Calculated properties

At the r2SCAN+rVV10 level, Dy2K2PaS6 in C2/m, #12 shows a unit cell volume (22 atoms) of 616.4 Å³ and a volume per atom of 28.02 Å³.